{"compound": "LiZnAsO4", "space_group": "I-4", "method": "DFT-PBEsol", "static k value": 6.3}
{"compound": "V2Mo6MnFe", "space_group": "R3m", "method": "DFT (r2SCAN)", "net magnetic moment μ [μB/atom]": 0.25}
{"compound": "MnTiF6·6H2O", "space_group": "R-3", "method": "hybrid DFT (HSE06)", "calculated minimum direct energy gap [eV]": 3.18}
{"compound": "TiSn2O4", "space_group": "P42/mbc", "system": "Sn(Ti), in the growth that favours it most", "method": "r²SCAN with HSE06 band edges", "remark": "further charges may be stable", "defect formation energy of the 0 charge state for E_F at the valence band edge [eV]": 0.35}
{"compound": "Ga2TeSe", "space_group": "R3m", "method": "DFT (LDA)", "remark": "without LO-TO splitting", "highest optical phonon frequency at Γ [cm-1]": 299}
{"compound": "YCrTeO6", "space_group": "P-31c", "method": "DFT (r2SCAN)", "calculated E_gap [eV]": 2.78}
{"compound": "Sr3Cu2As4", "space_group": "C2/m", "method": "DFT (r2SCAN)", "EFG tensor eigenvalue V_zz for Cu [×10²¹ V/m²]": -5.68, "EFG asymmetry parameter η at the Cu site": 0.91, "unsigned quadrupole coupling constant (QCC) of Cu [MHz]": 30.2, "highest-frequency Cu NQR line [MHz]": 17.1}
{"compound": "chalcopyrite MgSiP2", "space_group": "I-42d", "method": "a fit to the RPA's screening (on r²SCAN's bands)", "inverse screening length μ [Å⁻¹]": 1.20}
{"compound": "Y3AgCuAuTe6", "space_group": "P3", "system": "temperature: 900, bands: hse06, carriers: holes, doping: 19", "method": "strained cells' levels (r²SCAN, without spin-orbit coupling)", "hole deformation potential [eV]": 2.0}
{"compound": "Zr4SiN2", "space_group": "Cmcm", "method": "DFT (r2SCAN)", "imaginary part of the interband dielectric function at 0.5 eV": 46, "imaginary part of the interband dielectric function at 0.75 eV": 49, "imaginary part of the interband dielectric function at 1 eV": 41, "imaginary part of the interband dielectric function at 1.25 eV": 28, "imaginary part of the interband dielectric function at 1.5 eV": 25, "imaginary part of the interband dielectric function at 2 eV": 19}
{"compound": "Ba2SrGe2", "space_group": "Immm", "method": "DFT (r2SCAN)", "L* (CIELAB colour)": 75, "CIELAB a*": -1, "CIE 1976 b* coordinate": 5, "chroma (C*_ab)": 5}
{"compound": "Cd4ZnO5", "space_group": "I-4", "system": "(210) surface", "method": "DFT (r2SCAN)", "VBM depth below vacuum [eV]": 5.78}
{"compound": "Mn3Ni24Sn5", "space_group": "Pm-3m", "method": "DFT (r2SCAN)", "maximum local magnetic moment [Bohr magnetons]": 3.69, "magnetic polarization J [T]": 0.61, "spin polarization ratio at the Fermi energy (absolute value) [%]": 41, "energy of the lowest non-ferromagnetic order relative to the ferromagnetic state [meV per magnetic atom]": 172}
{"compound": "TaV4Ga3", "space_group": "Immm", "method": "DFT (r2SCAN)", "largest local spin moment inside an integration sphere [Bohr magnetons]": 0.60}
{"compound": "FeSiB glass (atomic ratio Fe:Si:B = 57:11:32)", "method": "DFT (r2SCAN)", "remark": "a learned potential made the glass", "ρ [g cm⁻³]": 6.631, "average atomic coordination": 11.59, "average bond length [Å]": 2.376, "ΔE_form [eV atom⁻¹]": -0.044}
{"compound": "Cu10Hg3Zn2Sn5S20", "space_group": "C2", "system": "interstitial As", "method": "r²SCAN, against HSE06's band edges", "donor level below the CBM [eV]": 0.19, "acceptor charge transition level referenced to the VBM [eV]": 0.85, "deepest defect transition level, from the nearer of the VBM and CBM [eV]": 0.19}
{"compound": "CaAgAl4Ge2", "space_group": "R-3m", "method": "r²SCAN+rVV10+SOC", "near-Fermi-level density of states (DOS, window half-width ≈ 0.2 eV) [states/eV per atom]": 0.161}
{"compound": "C12H12BiCl3N2", "space_group": "P-1", "method": "r²SCAN+rVV10", "ratio of bulk to shear moduli (K/G)": 2.46, "longitudinal wave speed c_L [km/s]": 3.36, "shear wave velocity [km/s]": 1.73, "average acoustic velocity [km/s]": 1.94, "Debye temp. [K]": 251, "lower limit of lattice thermal conductivity [W m⁻¹ K⁻¹]": 0.72}
{"compound": "spinel Na2WO4", "method": "DFT (r2SCAN)", "electron polaron coupling constant α": 7.77, "valence-band Fröhlich constant": 7.39, "effective longitudinal optical phonon frequency [meV]": 53}
{"compound": "α-TeO2", "space_group": "P41212", "method": "DFT (r2SCAN)", "thermal pressure coefficient along the a axis at room temperature [MPa/K]": 2.0, "thermal pressure coefficient along the b axis at room temperature [MPa/K]": 2.0, "thermal pressure slope ∂P_th/∂T along c at room temperature [MPa/K]": 1.3}
{"compound": "1L-HfSe2/1L-WTe2", "method": "r²SCAN+rVV10 with HSE06 band edges", "remark": "unreliable, as it has next to no gap", "conduction band offset (HfSe2 relative to WTe2) [eV]": -1.07}
{"compound": "SrY2Se4", "space_group": "Pnma", "method": "r²SCAN+rVV10", "volume [Å³/atom]": 27.5}
{"compound": "Ca2Pd4Sn3Bi", "space_group": "P-4m2", "method": "DFT (r2SCAN)", "volume-specific absorption cross-section σ_abs/V of a small sphere in H₂O (400–700 nm) [μm²/μm³]": 33, "volume-specific absorption cross-section σ_abs/V of a small sphere in H₂O (700–1350 nm) [μm²/μm³]": 3.9}
{"compound": "In4SnS4", "space_group": "Pa-3", "method": "DFT (r2SCAN)", "mass density [g cm⁻³]": 4.75, "energy above the convex hull of competing phases [meV/atom]": -30, "cohesive energy per atom [eV atom⁻¹]": 3.40, "expt.": "In4SnS4 (cubic): density = 4.981 g/cm³ (calculated from X-ray cell)"}